First-principles data

Li3SrMnN3 (space group R-3) was studied in r²SCAN, where its max. magnon speed equals 15 km s⁻¹.